Within DFT-PBEsol, Ti2C (P-3m1) is found to have a conventional cell volume (3 atoms) of 38.84 Å³.
Within DFT-PBEsol, Hg4SnSe3Te2 (R3m) is found to have a volume of the conventional unit cell (hexagonal axes, 30 atoms) of 751.7 Å³.